## SnC6 [P6/mmm, hexagonal]
DFT (PBE) results
unit cell volume: 120.6 Å³
number of atoms in the cell: 7